First-principles data

According to DFT-r2SCAN, Ti4GeN2S (space group P-6m2, no. 187) has a field gradient's asymmetry (S) of 0.00, a quadrupole coupling size (S) of 5.48 MHz and a highest NQR line (S) of 2.74 MHz.
At the DFT-r2SCAN level, Zr2MoSi6 (space group C222, no. 21) shows a density of states within about 0.2 eV of the Fermi level of 0.240 states/eV per atom.
At the DFT-PBEsol level, a sheet of InGeTe3 shows an ionization energy of 5.22 eV.
According to DFT-HSE06, AgBi3Se5 (space group C2/m, no. 12) has a calculated least direct gap of 0.82 eV, a calculated band gap with spin-orbit coupling of 0.28 eV and a calculated least direct gap with spin-orbit coupling of 0.30 eV.
At the DFT-r2SCAN level, Ca3AlN3 (space group P2_1/c, no. 14) shows a static permittivity of 17.6.
At the r²SCAN+U level, AgMn2SnCl8 (space group P2/m, no. 10) shows a magnetisation of 0.36 T and a spin polarisation at Fermi level of -10 %.
According to r²SCAN+U and HSE06, TbFe3(BO3)4 (terbium iron borate) (space group R32, no. 155) has a static permittivity of 15.4.
At the DFT-r2SCAN level, BaCuP (space group I4_1md, no. 109) shows a mean electron mass of 0.20 m_e.